Calculated properties

compound  symmetry  case  method  result
ordered In0.8Al0.2As  R3m  -  MACE-MPA-0 (machine-learned potential)  min. optical phonon freq. at Γ (imag. as negative) 30.78 cm^-1
La3YSc4Sb4  I4mm  -  r²SCAN  min. optical phonon freq. at Γ (imag. as negative) 75.90 cm^-1
NiAs-type NbS  -  +2% uniaxial strain along [1-100]  DFT-LDA  min. optical phonon freq. at Γ (imag. as negative) 154.5 cm^-1
SnWMoS6  Cm  +2% uniaxial strain along [010], other dimensions held  MACE-MPA-0+D3(BJ) (machine-learned potential)  min. optical phonon freq. at Γ (imag. as negative) 44.82 cm^-1
Ca4MgTe5  Immm  +2% biaxial strain in the (001) plane  r²SCAN  min. optical phonon freq. at Γ (imag. as negative) -80.76 cm^-1; direction-averaged optical dielectric constant 6.129; directionally averaged long-wavelength refractive index 2.476
MgHg5Se4Te2  P3m1  -  GGA-PBEsol  min. optical phonon freq. at Γ (imag. as negative) 14.66 cm^-1
V5Ni  Cmmm  -  SevenNet-l3i5 (machine-learned potential)  min. optical phonon freq. at Γ (imag. as negative) -64.24 cm^-1
ZrCo3  Pm-3m  -  GGA-PBEsol  min. optical phonon freq. at Γ (imag. as negative) 130.0 cm^-1